First-principles data

crystal & space group & method & computed band gap [eV] \\
\hline
Y-Pt-Zn-Al compound YPtZnAl2 & #107 & DFT (r2SCAN) & 0.00 \\